Computed values

Compound & Space group & Case & Functional & Result \\
\hline
Ag$_{2}$CdGeO$_{4}$ & I$\bar{4}$, tetragonal & p-type transport & HSE06 + SOC & Seebeck coefficient at 900 K (doping 1e+18 per cm³) 237 μV/K; Seebeck coefficient at 900 K (doping 1e+19 per cm³) 475 μV/K; Seebeck coefficient at 900 K (doping 1e+20 per cm³) 288 μV/K; Seebeck coefficient at 900 K (doping 1e+21 per cm³) 120 μV/K \\
Rb$_{4}$Ac$_{3}$InO$_{8}$ & R$\bar{3}$m, rhombohedral & - & r²SCAN shifted to the HSE06 gap & onset of direct absorption at 1 per μm 3.34 eV; calculated onset above band gap 0.44 eV; onset of direct absorption at 10 per μm 4.70 eV; direct absorption at 589 nm 0.00 per μm; efficiency of an ideal solar cell 0.5 μm thick by direct absorption 3.1 % \\
YMg14Ga & P-6m2 & - & DFT-r2SCAN & resistivity times mean free path along worst axis 30.0 ×10⁻¹⁶ Ω m² \\
Ce$_{2}$MgNi$_{2}$ & P4/mbm, tetragonal & - & DFT-r2SCAN & states at the Fermi level 1.28 per eV per atom \\